Formula, Symmetry, Functional, Result
NaReF8, P4/nmm, r²SCAN, minimum Re–F interatomic distance 1.89 Å; minimum Na–F interatomic distance 2.68 Å
SrCd2O3, Immm, r²SCAN, minimum Cd–O interatomic distance 2.31 Å; minimum Sr–O interatomic distance 2.47 Å
La3Co4Ni2, C2/m, r²SCAN, closest Co–Co contact distance 2.24 Å; minimum Co–Ni interatomic distance 2.29 Å; minimum La–Co interatomic distance 3.07 Å; minimum La–Ni interatomic distance 3.09 Å
Hf2N2Se, P-3m1, r²SCAN, minimum Hf–N interatomic distance 2.13 Å; minimum Hf–Se interatomic distance 2.90 Å
Hf3ZrS8, R-3m, r2SCAN+rVV10, minimum Hf–S interatomic distance 2.54 Å; minimum Zr–S interatomic distance 2.56 Å
Tl9GdSe6, I4/m, r2SCAN+rVV10, minimum Gd–Se interatomic distance 2.89 Å; minimum Tl–Se interatomic distance 3.01 Å
Ca3Mo2Si4O14, C2/c, r2SCAN+U, minimum Si–O interatomic distance 1.59 Å; minimum Mo–O interatomic distance 2.04 Å; minimum Ca–O interatomic distance 2.18 Å
Fe2WAl, P4/mmm, r²SCAN, minimum Fe–Al interatomic distance 2.59 Å; minimum Fe–W interatomic distance 2.59 Å